compound, space group, theory, effective mass of electrons [m₀]
NaInSnS4, I-4, r²SCAN+rVV10, 0.34